DFT (r2SCAN) predicts that Ca2Na2O10Ta3 in I4/mmm, #139 has a states at Fermi level with spin-orbit coupling of 0.10 per eV per atom and a cohesive energy with spin-orbit coupling of 6.34 eV/atom.

DFT (r2SCAN) predicts that Hf3Zr3In2 in Pmmm has a states at Fermi level with spin-orbit coupling of 0.77 per eV per atom.

DFT (r2SCAN) predicts that Y2AlSnC in P4/mmm has a states at Fermi level with spin-orbit coupling of 0.49 per eV per atom.

DFT (r2SCAN) predicts that Al2Sn3Sr3 in Cmcm, #63 has a states at Fermi level with spin-orbit coupling of 0.19 per eV per atom.

When IrS2 (Pnma) is measured, the cohesive energy is 4.77 eV per atom. DFT (r2SCAN) predicts that IrS2 in C2/m has a states at Fermi level with spin-orbit coupling of 0.36 per eV per atom and a cohesive energy with spin-orbit coupling of 4.55 eV/atom.

DFT (r2SCAN) gives Cr5W in Cmmm, #65 a states at Fermi level with spin-orbit coupling of 0.18 per eV per atom and a cohesive energy with spin-orbit coupling of 4.07 eV/atom.

r²SCAN+rVV10 predicts that MgSnP in C2/m has a states at Fermi level with spin-orbit coupling of 0.00 per eV per atom.

DFT (r2SCAN) gives Au2Mg5Pt in Pbam, #55 a states at Fermi level with spin-orbit coupling of 0.33 per eV per atom.

DFT (r2SCAN) gives Mg4Pt3Rh in P4/mmm, #123 a states at Fermi level with spin-orbit coupling of 0.28 per eV per atom and a cohesive energy with spin-orbit coupling of 4.21 eV/atom.

DFT (r2SCAN) gives HfPdPtRh in Pmmm, #47 a states at Fermi level with spin-orbit coupling of 0.84 per eV per atom.

DFT (r2SCAN) predicts that Rh2ScSn in Fm-3m, #225 has a states at Fermi level with spin-orbit coupling of 0.51 per eV per atom.

DFT (r2SCAN) predicts that La2Rh3ZnSb4 in P-4m2 has a states at Fermi level with spin-orbit coupling of 0.44 per eV per atom.

r²SCAN+rVV10 predicts that Bi3In2La in Cmmm, #65 has a states at Fermi level with spin-orbit coupling of 0.42 per eV per atom.

DFT (r2SCAN) predicts that Ni5Rh2Ta in Pbam, #55 has a states at Fermi level with spin-orbit coupling of 0.70 per eV per atom and a cohesive energy with spin-orbit coupling of 5.30 eV/atom.

DFT (r2SCAN) predicts that CuAg6Au5 in Immm has a states at Fermi level with spin-orbit coupling of 0.27 per eV per atom.

DFT (r2SCAN) gives Au4Ba2BiIn3 in P-4m2, #115 a states at Fermi level with spin-orbit coupling of 0.63 per eV per atom.

DFT (r2SCAN) predicts that Ir5RuY6 in Immm, #71 has a states at Fermi level with spin-orbit coupling of 0.30 per eV per atom and a cohesive energy with spin-orbit coupling of 5.98 eV/atom.

DFT (r2SCAN) gives Al2Au7In in I4/mmm, #139 a states at Fermi level with spin-orbit coupling of 0.25 per eV per atom.

DFT (r2SCAN) gives Au2Ga2La in I4/mmm, #139 a states at Fermi level with spin-orbit coupling of 0.48 per eV per atom.

r²SCAN+rVV10 gives Ba2Bi3InPt4 in P-4m2, #115 a states at Fermi level with spin-orbit coupling of 0.58 per eV per atom.

DFT (r2SCAN) predicts that Al2PdPtZr2 in P-6m2, #187 has a states at Fermi level with spin-orbit coupling of 0.57 per eV per atom.

r²SCAN+rVV10 gives BaLa5Te8 in I-4, #82 a states at Fermi level with spin-orbit coupling of 0.62 per eV per atom.

DFT (r2SCAN) predicts that YAu9Zn3 in C2/m has a states at Fermi level with spin-orbit coupling of 0.33 per eV per atom.

DFT (r2SCAN) gives CaAgAu2Ga in I-4m2 a states at Fermi level with spin-orbit coupling of 0.35 per eV per atom.